formula  space group  functional  result
rhombohedral LaNi₄Ge₂  R3̄m, #166  r²SCAN  imaginary part of the interband dielectric function at 3 eV 9.9; imaginary part of the interband dielectric function at 5 eV 7.0
cubic Sc₄Ir₇Ga₆  Im3̄m, #229  r²SCAN  imaginary part of the interband dielectric function at 3 eV 18; imaginary part of the interband dielectric function at 5 eV 7.7
orthorhombic Sr₄Pd₃Ga  Pmm2, #25  r²SCAN  imaginary part of the interband dielectric function at 0.5 eV 51; imaginary part of the interband dielectric function at 0.75 eV 36; imaginary part of the interband dielectric function at 1 eV 23; imaginary part of the interband dielectric function at 1.25 eV 13; imaginary part of the interband dielectric function at 1.5 eV 15; imaginary part of the interband dielectric function at 2 eV 12
hexagonal Zr₆AlTe₂  P6̄2m, #189  r²SCAN  imaginary part of the interband dielectric function at 0.5 eV 64; imaginary part of the interband dielectric function at 0.75 eV 41; imaginary part of the interband dielectric function at 1 eV 31; imaginary part of the interband dielectric function at 1.25 eV 36; imaginary part of the interband dielectric function at 1.5 eV 37; imaginary part of the interband dielectric function at 2 eV 23
monoclinic YbAu₂In₄  P2₁/m, #11  r²SCAN  imaginary part of the interband dielectric function at 3 eV 15; imaginary part of the interband dielectric function at 5 eV 3.5
VFe4Pt  F-43m  r²SCAN  imaginary part of the interband dielectric function at 0.5 eV 40; imaginary part of the interband dielectric function at 0.75 eV 56; imaginary part of the interband dielectric function at 1 eV 76; imaginary part of the interband dielectric function at 1.25 eV 41; imaginary part of the interband dielectric function at 1.5 eV 34; imaginary part of the interband dielectric function at 2 eV 24
orthorhombic NbNiSb  Pnma, #62  r²SCAN  imaginary part of the interband dielectric function at 0.5 eV 71; imaginary part of the interband dielectric function at 0.75 eV 49; imaginary part of the interband dielectric function at 1 eV 38; imaginary part of the interband dielectric function at 1.25 eV 28; imaginary part of the interband dielectric function at 1.5 eV 27; imaginary part of the interband dielectric function at 2 eV 19
La4BiTeS2  Imma  r2SCAN+rVV10  imaginary part of the interband dielectric function at 3 eV 7.1; imaginary part of the interband dielectric function at 5 eV 7.4
orthorhombic ScNiSn₂  Cmcm, #63  r²SCAN  imaginary part of the interband dielectric function at 0.5 eV 38; imaginary part of the interband dielectric function at 0.75 eV 33; imaginary part of the interband dielectric function at 1 eV 30; imaginary part of the interband dielectric function at 1.25 eV 27; imaginary part of the interband dielectric function at 1.5 eV 25; imaginary part of the interband dielectric function at 2 eV 20
Y4AuAl12  Im-3m  r²SCAN  imaginary part of the interband dielectric function at 0.5 eV 101; imaginary part of the interband dielectric function at 0.75 eV 43; imaginary part of the interband dielectric function at 1 eV 37; imaginary part of the interband dielectric function at 1.25 eV 34; imaginary part of the interband dielectric function at 1.5 eV 33; imaginary part of the interband dielectric function at 2 eV 29
CuGe  P63/mmc  r²SCAN  imaginary part of the interband dielectric function at 3 eV 5.7; imaginary part of the interband dielectric function at 5 eV 6.3
NP-LaPtSn  -  r²SCAN  imaginary part of the interband dielectric function at 3 eV 11; imaginary part of the interband dielectric function at 5 eV 9.6
cubic La₃PI₃  I4₁32, #214  r2SCAN+rVV10  imaginary part of the interband dielectric function at 3 eV 3.1; imaginary part of the interband dielectric function at 5 eV 5.3
tetragonal LaIr₂GaP  P4/nmm, #129  r²SCAN  imaginary part of the interband dielectric function at 0.5 eV 55; imaginary part of the interband dielectric function at 0.75 eV 41; imaginary part of the interband dielectric function at 1 eV 26; imaginary part of the interband dielectric function at 1.25 eV 14; imaginary part of the interband dielectric function at 1.5 eV 12; imaginary part of the interband dielectric function at 2 eV 16
Mn2N  C2/m  r²SCAN  imaginary part of the interband dielectric function at 3 eV 11; imaginary part of the interband dielectric function at 5 eV 10
TiTa2Rh5  Pbam  r²SCAN  imaginary part of the interband dielectric function at 0.5 eV 66; imaginary part of the interband dielectric function at 0.75 eV 45; imaginary part of the interband dielectric function at 1 eV 35; imaginary part of the interband dielectric function at 1.25 eV 30; imaginary part of the interband dielectric function at 1.5 eV 29; imaginary part of the interband dielectric function at 2 eV 27
monoclinic Y₂PdSn₃  Cm, #8  r²SCAN  imaginary part of the interband dielectric function at 3 eV 15; imaginary part of the interband dielectric function at 5 eV 8.2
tetragonal PdPt₉Zn₂  P4/mmm, #123  r²SCAN  imaginary part of the interband dielectric function at 3 eV 12; imaginary part of the interband dielectric function at 5 eV 4.8
monoclinic ZrTiSe₄  P2/m, #10  r2SCAN+rVV10  imaginary part of the interband dielectric function at 3 eV 4.8; imaginary part of the interband dielectric function at 5 eV 9.6
orthorhombic ScAg₂Au  Pmmn, #59  r²SCAN  imaginary part of the interband dielectric function at 3 eV 9.3; imaginary part of the interband dielectric function at 5 eV 6.5
hexagonal La₂RhSi₃  P6/mmm, #191  r²SCAN  imaginary part of the interband dielectric function at 3 eV 13; imaginary part of the interband dielectric function at 5 eV 10
tetragonal TbRh₂B₂C  I4/mmm, #139  r²SCAN  imaginary part of the interband dielectric function at 3 eV 15; imaginary part of the interband dielectric function at 5 eV 7.0
trigonal SrMgAg₂Al₂  P3̄m1, #164  r²SCAN  imaginary part of the interband dielectric function at 0.5 eV 26; imaginary part of the interband dielectric function at 0.75 eV 33; imaginary part of the interband dielectric function at 1 eV 14; imaginary part of the interband dielectric function at 1.25 eV 9.4; imaginary part of the interband dielectric function at 1.5 eV 15; imaginary part of the interband dielectric function at 2 eV 17
orthorhombic ThHf₂N₄  Cmcm, #63  r²SCAN  imaginary part of the interband dielectric function at 3 eV 3.7; imaginary part of the interband dielectric function at 5 eV 6.4